Computed values

Crystal, Symmetry, System, Functional, Remark, Result
rhombohedral CdGaAsS, "R3m, No. 160", "S_As, at the allowed chemical potentials that minimize its formation energy", r²SCAN with HSE06 band edges, -, ΔEf(q = +1) with the Fermi energy at the VBM -0.47 eV; ΔEf(q = 0) with the Fermi energy at the VBM 0.91 eV
Cs2HfF6, P-3m1, "Cl on F's site, in the growth that favours it most", r²SCAN with HSE06 band edges, further charges may be stable, ΔEf(q = +2) with the Fermi energy at the VBM -3.06 eV; ΔEf(q = +1) with the Fermi energy at the VBM -1.34 eV; ΔEf(q = 0) with the Fermi energy at the VBM 0.55 eV
Zr3PN6, Cmc21, -, r²SCAN, -, volume 11.6 Å^3/atom
PtTe(0001) contact on ZrS2(0001), -, -, r²SCAN+rVV10 with HSE06 band edges, this method failed a lab check: a barrier's change between two metals on one substrate, Ec − EF at the interface 0.24 eV; EF − Ev at the interface 1.44 eV
2H-SnS2, P-3m1, S vacancy, r²SCAN+rVV10 with HSE06 band edges, further charges may be stable, (2+/0) CTL above the VBM 1.53 eV; (2+/0) CTL below the CBM 0.79 eV
tetragonal Fr2CaH4, "I4/mmm, No. 139", 300 K, r²SCAN, -, phonon thermal conductivity 2.5 W/m·K; lattice thermal conductivity without isotope scattering 2.5 W/m·K; lattice thermal conductivity including grain-boundary scattering (100 nm grains) 1.8 W/m·K; lattice thermal diffusivity (D_lat) 2.1 mm²/s; CV 1.18 MJ/(m³ K); Cv-weighted anharmonic phonon linewidth as % of frequency 6.9
Si-Ge-P-O glass (cation ratio Si:Ge:P = 80:12:8), -, -, r²SCAN+rVV10, a learned potential made the glass, volumetric mass density 2.389 g/cm3; modulus of elasticity in tension 61.8 GPa; avg. CN of cations 4.01; average nearest-neighbor bond length 1.629 Å; energy of formation ΔEf -2.75 eV per atom
tetragonal Ca3SnTe4, "P4/mmm, No. 123", p-type transport, HSE06 + spin-orbit coupling, -, absolute Seebeck coefficient S(T = 600 K) at doping level N = 1e+18 cm⁻³ 455 uV/K; absolute Seebeck coefficient S(T = 600 K) at doping level N = 1e+19 cm⁻³ 258 uV/K; absolute Seebeck coefficient S(T = 600 K) at doping level N = 1e+20 cm⁻³ 81 uV/K
tetragonal Zr3RuFe2, "P4/mmm, No. 123", "(101) surface plane, 9.0 Å thin film", PBEsol, -, γ_surf 2.66 J m⁻²
tetragonal Sr2PdH6, "I4/mmm, No. 139", -, r²SCAN, -, unscreened Drude plasma energy 4.24 eV; lowest principal unscreened plasma frequency 0.50 eV; lowest plasmon frequency 2.75 eV; onset of interband transitions 0.41 eV; photon-energy span of the clear window above the plasmon 0.75 eV; −ε′/ε″ (633 nm) 1.5
tetragonal La2Ir3ZnSb4, "P-4m2, No. 115", -, r²SCAN, -, 400–700 nm absorption cross section per volume of a sphere in water in the small-particle limit 15 μm²/μm³; 700–1350 nm absorption cross section per volume of a sphere in water in the small-particle limit 7.9 μm²/μm³
tetragonal Cd2AsI, "I-42d, No. 122", -, PBEsol, -, bulk elastic modulus 33 GPa
EuNpO4, R-3m, -, r²SCAN+U, -, onset of interband transitions 1.04 eV; percentage of solar radiation absorbed by an opaque slab 79 %; T_vis of a 10 nm film 69 %; ⟨ε2^inter⟩ (800–2500 nm) 0.64
Hf-Ta-Si-O glass (cation ratio Hf:Ta:Si = 79:12:9), -, -, r²SCAN+rVV10, a learned potential made the glass, volumetric mass density 8.824 g/cm3; modulus of elasticity in tension 146.476 GPa; avg. CN of cations 6.263; average nearest-neighbor bond length 2.069 Å; energy of formation ΔEf -3.563 eV per atom
PbO, R-3, (0001) surface, r²SCAN, -, γ_surf 0.18 J m⁻²
orthorhombic Cu5P, "Cmmm, No. 65", -, r²SCAN, -, EFG Vzz (P) 1.14 ×10²¹ V/m²; EFG asymmetry (P) 0.41